Computed values

Task: estimate the EAM (force field) result for Zr2FePt3 (R-3m).
Answer: unit cell volume (hexagonal axes, Z = 3) 301.0 Å³

Q: What does MACE-MPA-0 (machine-learned potential) give for HfRh3B (Pm-3m)?
A: The unit cell volume (Z = 1) is 69.48 Å³ and the volume per atom is 13.90 Å³.

Q: What does PET-OMat-S (machine-learned potential) give for YIr2B2C (I4/mmm)?
A: The unit cell volume is 151.9 Å³ and the number of atoms in the cell is 12.

Q: What does DFT-r2SCAN give for ordered Rb0.5Na0.25Li0.25Br (P4mm)?
A: The unit cell volume is 270.5 Å³ and the number of atoms in the cell is 8.

Task: estimate the r2SCAN+rVV10 result for TlAuS2 (P4bm).
Answer: unit cell volume 194.1 Å³ and number of formula units Z 2

Q: What does SevenNet-0 (machine-learned potential) give for Cs6K4CuAgSb4 (P2/m)?
A: The unit cell volume is 682.4 Å³ and the number of formula units Z is 1.

Task: estimate the DFT-r2SCAN result for CuAlSeS (I212121).
Answer: unit cell volume 318.7 Å³, number of formula units Z 4 and volume per atom 19.92 Å³

Q: What does DFT-r2SCAN give for Na2Ti9O19 (C2/m)?
A: The unit cell volume (Z = 2) is 696.6 Å³ and the volume per atom is 11.61 Å³.

Task: estimate the DFT-r2SCAN result for ZnTi(SO4)3 (R3c).
Answer: unit cell volume (hexagonal axes, Z = 6) 1382 Å³

Task: estimate the DFT-PBEsol result for NbZrC (P3m1).
Answer: unit cell volume (3 atoms) 45.35 Å³

Task: estimate the DFT-PBEsol result for YInN2 (Pmn21).
Answer: unit cell volume 132.6 Å³ and number of atoms in the cell 8

Task: estimate the DFT-PBEsol result for ZrOSe (P213).
Answer: unit cell volume (Z = 4) 194.6 Å³

Q: What does DFT-r2SCAN give for Ni2In3 (P-3m1)?
A: The unit cell volume (Z = 1) is 88.23 Å³ and the volume per atom is 17.65 Å³.

Q: What does DFT-HSE06 give for BaLa2O4 (P1)?
A: The unit cell volume (Z = 10) is 1429 Å³.

Task: estimate the PET-OMat-S (machine-learned potential) result for Ag.
Answer: unit cell volume 71.45 Å³ and number of atoms in the cell 4

Q: What does DFT-r2SCAN give for La3Zn2Ga3 (Cmcm)?
A: The unit cell volume is 762.6 Å³ and the number of formula units Z is 4.

Q: What does r2SCAN+U give for VO (P21212)?
A: The unit cell volume (8 atoms) is 79.76 Å³.

Task: estimate the PET-OMat-S (machine-learned potential) result for YCuZn (Imm2).
Answer: unit cell volume (Z = 4) 227.4 Å³ and volume per atom 18.95 Å³

Task: estimate the DFT-r2SCAN result for Hf4N3 (R-3m).
Answer: unit cell volume (hexagonal axes) 277.8 Å³ and number of formula units Z 3

Q: What does DFT-PBE give for K2Au2GeSe4 (Fddd)?
A: The unit cell volume is 2143 Å³ and the number of formula units Z is 8.

Q: What does DFT-HSE06 give for InSn2 (Fmmm)?
A: The unit cell volume is 324.4 Å³ and the number of formula units Z is 4.

Task: estimate the MACE-MPA-0 (machine-learned potential) result for Al2NiCu2 (I4/mmm).
Answer: unit cell volume (10 atoms) 123.8 Å³

Q: What does DFT-r2SCAN give for InB5P2Sb4 (P3m1)?
A: The unit cell volume (Z = 1) is 218.6 Å³ and the volume per atom is 18.21 Å³.

Task: estimate the PBE+U result for Mn7HgO12 (R-3).
Answer: unit cell volume (hexagonal axes, 60 atoms) 637.8 Å³ and volume per atom 10.63 Å³

Q: What does PET-OMAD-S (machine-learned potential) give for K2AgLuCl6 (Fm-3m)?
A: The unit cell volume (Z = 4) is 1103 Å³ and the volume per atom is 27.57 Å³.

Q: What does DFT-PBEsol give for Ca3ZnIn4N4 (I4mm)?
A: The unit cell volume (24 atoms) is 413.9 Å³.

Task: estimate the DFT-r2SCAN result for TiCuGeAs (P4/nmm).
Answer: unit cell volume 121.3 Å³, number of formula units Z 2 and volume per atom 15.16 Å³

Q: What does DFT-PBE give for BaSc2SnO6 (R32)?
A: The unit cell volume (hexagonal axes, 30 atoms) is 415.9 Å³ and the volume per atom is 13.86 Å³.

Task: estimate the DFT-PBEsol result for CoTaO3 (R-3).
Answer: unit cell volume (hexagonal axes, 30 atoms) 322.0 Å³

Task: estimate the DFT-PBE result for Hf3Ir2Pt13Sn2 (P4/mmm).
Answer: unit cell volume (Z = 1) 328.6 Å³ and volume per atom 16.43 Å³

Q: What does MACE-MPA-0 (machine-learned potential) give for TiCoGe (P-62m)?
A: The unit cell volume is 123.9 Å³, the number of formula units Z is 3 and the volume per atom is 13.77 Å³.

Q: What does r2SCAN+rVV10 give for C14H18F4I2N2S2 (P-1)?
A: The unit cell volume (Z = 1) is 446.9 Å³.